trigonal CuZnAlO3 [No. 156] by rev-vdW-DF2 -> unit cell volume 59.10 Å³, number of formula units Z 1
tetragonal Pu4LuCo3 [No. 140] by BEEF-vdW (remark: doubtful) -> unit cell volume 678.0 Å³, number of formula units Z 4
Zr2GeSnO8 [I-4] by PET-MAD-S 1.6 (machine-learned potential) -> unit cell volume (24 atoms) 263.6 Å³
Ag3CrO4Cl [P4/nmm] by r2SCAN+rVV10 -> unit cell volume 279.2 Å³, number of formula units Z 2
orthorhombic MgZr3 [No. 59] by MS-B86bl -> unit cell volume 182.1 Å³, number of formula units Z 2, volume per atom 22.76 Å³
orthorhombic MgPt(CN)2 [No. 38] by DFT (r2SCAN) -> unit cell volume 174.2 Å³, number of formula units Z 2
orthorhombic ordered Ta1.5Nb1.5Ga [No. 25] by PET-OMAD-S (machine-learned potential) -> unit cell volume 134.6 Å³, number of atoms in the cell 8
orthorhombic Ti2NbO6 [No. 65] by DFT (r2SCAN) -> unit cell volume 393.8 Å³, number of formula units Z 4